Calculated properties

Sn2ClF3 in P2_1/m
functional: r2SCAN+rVV10
unit cell volume (Z = 2): 241.4 Å³